DFT results

r2SCAN predicts that cubic CoNi3Al4 (Im-3m) has a bulk elastic modulus of 174 GPa.
r2SCAN+rVV10 with HSE06 band edges predicts that TiO2(100) (P42/mnm) deposited on hexagonal MoTe2(0001) has a valence band lineup (film measured from the substrate) of -2.69 eV and a conduction band lineup (film measured from the substrate) of -0.525 eV.
r2SCAN predicts that tetragonal Ti4Co4Si7 (I4/mmm) has a second-order elastic constant C11 of 379 GPa, a second-order elastic constant C12 of 128 GPa, a second-order elastic constant C13 of 92.7 GPa, a second-order elastic constant C33 of 405 GPa, a second-order elastic constant C44 of 124 GPa and a second-order elastic constant C66 of 133 GPa.
r2SCAN gives BaSeO4 (Pnma) an ε_inf of 2.93, a refraction index of 1.71, a n_max − n_min of 0.022, a R (below Eg) of 0.069, an electronic polarizability of 8.89 Å³ per formula unit and a maximum polar-mode LO frequency ωLO of 948 cm^-1.
r2SCAN+rVV10 predicts that trigonal CsRbSnCl6 (P312) has a ΔE_hull of 122 meV/atom, a cohesive energy per atom of 3.17 eV per atom, a theoretical density of 2.72 g cm⁻³ and a formation energy with SOC of -1.734 eV per atom.
HSE06 predicts that monoclinic ZrTe2S6 (C2/m) has a calculated band gap of 1.44 eV.
r2SCAN+rVV10 gives orthorhombic CuCo2Se3 (Pnma) a magnetization M of 0.00 Bohr magnetons per atom.
r2SCAN shifted to the HSE06 gap predicts that Sc2Se2S (Immm) has a zero-frequency electronic refractive index of 2.81, an ε_inf of 7.88, an index of refraction at 589 nm of 3.22, a long-wavelength Δn of 0.116, a refractive-index anisotropy at 589 nm of 0.104 and a photon energy at which the direct absorption coefficient reaches 1 μm⁻¹ of 1.90 eV.
SCAN0 gives CsLiZrF6 (P312) a calculated smallest direct gap of 10.36 eV.
r2SCAN predicts that K2Au3 (Immm) has a theoretical density of 8.22 g cm⁻³, an E_compound − E_competing phases of -32 meV/atom, a cohesive energy per atom of 2.76 eV per atom and a density of states at the Fermi energy of 0.21 per eV per atom.
r2SCAN gives hexagonal Y(CO3)F (P-62m) an energy separation ΔE to the next valence band of 0.00 eV.
HSE06+SOC gives holes in tetragonal ordered Mg0.5Zn0.5Se (P-4m2) a maximum S²σ/τ at room temperature of 8.2 ×10¹⁰ W/(m K² s), a maximum S²σ/τ at 600 K of 27 ×10¹⁰ W/(m K² s) and a maximum S²σ/τ at 900 K of 53 ×10¹⁰ W/(m K² s).
DD-RSH-CAM predicts that an oxygen vacancy (V_O) in trigonal CsK2Ho(PO4)2 (P-3m1) (site 2d at 1/3 2/3 0.92) (remark: further charges may be stable; 4f levels left out) has an ε(2+/+) − Ev of 3.26 eV, an Ec − ε(2+/+) of 6.02 eV, an ε(+/0) − Ev of 4.43 eV and an Ec − ε(+/0) of 4.85 eV.
PBEsol gives orthorhombic Ti3NbRu4 (Pmmm) a ΔEf of -0.62 eV per atom.
r2SCAN+rVV10 predicts that orthorhombic HNiS2 (Pmn21) has a power reflection coefficient at 589 nm of 39.02 %, an index of refraction at 589 nm of 3.064, an optical extinction coefficient at a wavelength of 589 nm of 1.893, an index of refraction at 193 nm of 1.541 and an optical extinction coefficient at a wavelength of 193 nm of 0.943.
r2SCAN+rVV10 predicts that rhombohedral In3Se4 (R-3m) has a cell volume per atom of 25.2 Å³/atom.
r2SCAN predicts that trigonal CsSrTlI6 (P312) has a ΔEf of -1.33 eV per atom.
r2SCAN gives RaRhF6 (R-3m) a ΔE_hull of 0.0 meV/atom, a cohesive energy per atom of 4.26 eV per atom, a theoretical density of 5.99 g cm⁻³ and a formation energy with SOC of -2.737 eV per atom.
r2SCAN gives the Fe 2p core level of Fe2TeO6 (P42/mnm) (reference: LaFePO, in space group 129) a ΔBE (initial-state contribution) of 1.26 eV.
HSE12s gives lead on the tantalum site (Pb_Ta) in monoclinic ordered Ta0.4Nb0.6Ru (P2/m) (1 in 6) (remark: doubtful: the cells may differ in a second way, such as a distortion that only some of them made, so their differences needn't come from the stated change) a DOS within ~0.4 eV of EF of 0.281 states/eV per atom.
r2SCAN gives tetragonal MgAg6Au (P4/mmm) a DOS at the Fermi level of 0.25 per eV per atom.
r2SCAN gives the (100) surface of Sn5S6 (P-1) a VBM depth below vacuum of 5.29 eV.
HSE06 gives trigonal ordered Ta0.5Nb0.5Ru2 (P-3m1) a calculated band gap of 0.00 eV.
r2SCAN gives tetragonal Ca2Rh5InGe2 (P4/mbm) a size of the In NMR quadrupolar coupling CQ of 90.9 MHz, a highest NQR transition frequency for In of 15.2 MHz, a germanium electric field gradient (Vzz) of -3.62 ×10²¹ V/m², an EFG asymmetry parameter η at the Ge site of 0.42, a size of the Ge NMR quadrupolar coupling CQ of 17.2 MHz and a highest NQR transition frequency for Ge of 2.82 MHz.